Simulation summary

We ran r2SCAN+rVV10 on BiMnS2I (space group R3m, No. 160) and found that its magnetic moment is 0.00 μB/formula unit.